Calculated properties

r²SCAN predicts that the yttrium scandium oxide Y2Sc6O [Fm-3m] has a D(E) averaged from about 0.2 eV below to about 0.2 eV above EF of 1.601 states/eV per atom.
r²SCAN+U+rVV10 gives KMgMnCl5 [C2/c] an electron DOS effective mass of 2.2 mₑ, a conduction band effective density of states Nc at 300 K of 8.2e+19 cm^-3, a separation between the lowest conduction band and the next one of the same spin of 0.02 eV, a hole mass of 7.2 mₑ, a mh* (DOS) of 7.1 mₑ and a VB effective density of states at 300 K of 4.7e+20 cm^-3.
r²SCAN predicts that the calcium iridium phosphide CaIrP [Pmc21] has a real part of the relative permittivity at 633 nm of 4.7 and an optical dielectric constant (imaginary part, 633 nm) of 9.3.
PBEsol with the coupling to phonons gives the yttrium germanide Y3Ge2 [P4/mbm] an electronic specific heat coefficient γ of 18.85 mJ/(mol K²).
r²SCAN gives the ZnS(110)/NbB2 interface an interfacial energy of 1.06 J/m2.
r²SCAN+rVV10 predicts that intermetallic SrGa5(11-20) [P6/mmm] has a surface energy per unit area of 0.67 J/m2.
GW (G₀W₀@r²SCAN) predicts that BaS4O13 [C2/c] has a theoretical band gap Eg of 9.09 eV.
HSE gives the (102) surface of MgZnTe2 [I-42d] (ending in Te over Mg2Zn2Te2, from the bulk band edges) a CBM depth below vacuum of 3.20 eV.
r²SCAN+rVV10 gives K4PbSi2Se6 [C2] an energy above hull (E_hull) of 0.0 meV atom⁻¹, an atomization energy per atom of 3.60 eV atom⁻¹, a density of 3.90 g/cc and a formation energy with SOC of -1.068 eV atom⁻¹.
HSE06 + SOC predicts that electrons in BaCu2GeS4 [P3121] has a Seebeck coefficient α for a doping density of 1e+18/cm³ at 900 K of -648 μV K⁻¹, a Seebeck coefficient α for a doping density of 1e+19/cm³ at 900 K of -450 μV K⁻¹, a Seebeck coefficient α for a doping density of 1e+20/cm³ at 900 K of -257 μV K⁻¹ and a Seebeck coefficient α for a doping density of 1e+21/cm³ at 900 K of -89 μV K⁻¹.
HSE12 predicts that intermetallic Y3Au2Al [P4/mmm] has a D(E) averaged from about 0.4 eV below to about 0.4 eV above EF of 0.403 states/eV per atom.
r²SCAN predicts that intermetallic Ca2Zn [C2/m] has a stiffness coefficient c11 of 27.3 GPa, a stiffness coefficient c12 of 22.7 GPa, a stiffness coefficient c13 of 19.4 GPa, a stiffness coefficient c22 of 29.4 GPa, a stiffness coefficient c23 of 19.4 GPa and a stiffness coefficient c33 of 41.5 GPa.
r²SCAN + SOC gives electrons in SrBi6O4(PO4)4 [P-1] a maximum PF/τ at 300 K of 9.9 ×10¹⁰ W/(m K² s), a maximum PF/τ at 600 K of 12 ×10¹⁰ W/(m K² s) and a maximum PF/τ at 900 K of 12 ×10¹⁰ W/(m K² s).
TM predicts that Sn3TeSe8 [R-3m] has a D(E) averaged from about 0.4 eV below to about 0.4 eV above EF of 0.137 states/eV per atom.
HSE predicts that SrLaGaO4 [I4mm] has a theoretical lowest direct bandgap of 5.03 eV and a bandgap calculated with spin–orbit coupling (SOC) of 4.75 eV.
GGA-PBEsol gives the manganese zirconium oxide MnZrO3 [R-3] a minimum optical phonon frequency ω_min at the Γ point (imaginary modes negative) of 138.3 cm⁻¹.
HSE gives the cobalt silicide CoSi64 [R-3m] (remark: HSE06's gap comes out well under the semilocal one, so its electrons may have settled in another state) a theoretical band gap Eg of 0.00 eV.
HSE06 + SOC gives BiSbTe3 [P2/m] an intrinsic Seebeck coefficient along the least conductive principal axis at 300 K of 295 μV K⁻¹, an intrinsic Seebeck coefficient along the least conductive principal axis at 600 K of 246 μV K⁻¹ and an intrinsic Seebeck coefficient along the least conductive principal axis at 900 K of 206 μV K⁻¹.
r²SCAN gives intermetallic Ag9Au2Zn [P4/mmm] a shear modulus G of 28.8 GPa, a Young's modulus of elasticity of 79.4 GPa, a Poisson's ratio of 0.38, a density of 11.6 g/cc, a bulk modulus of elasticity of 111 GPa and a universal anisotropy factor AU of 1.5.
r²SCAN+rVV10 shifted to the HSE06 gap predicts that RbVSe2 [Fddd] has a refractive index na at 589 nm of 2.55, a refractive index n along [010] at λ = 589 nm of 2.25 and an index of refraction along c at a wavelength of 589 nm of 2.13.
r²SCAN predicts that the potassium cadmium oxide K2Cd3O4 [C2/c] has an average volume per atom of 17.3 Å³ per atom.
r²SCAN+U predicts that Na2MnO2 [C2/c] has a ratio of bulk modulus to shear modulus of 2.07, a vl of 5.67 km/s, a transverse speed of sound of 3.07 km/s, a mean sound speed of 3.43 km/s, a θD of 431 K and a minimum lattice thermal conductivity of 1.2 W m⁻¹ K⁻¹.
HSE predicts that C10H8I2N2Pt [C2/c] (remark: doubtful) has a direction-averaged hole mass mh (harmonic mean) of 2.698 mₑ.
r²SCAN+rVV10 shifted to the HSE06 gap predicts that C28H34N4O2 [P-1] has a theoretical absorption onset energy minus bandgap of 0.11 eV, a threshold energy for direct absorption of 10 per micrometer of 2.69 eV, an α_direct at λ = 589 nm of 0.00 per μm and a limiting efficiency of a 0.5-micrometre-thick solar cell based on the direct absorption spectrum of 5.3 %.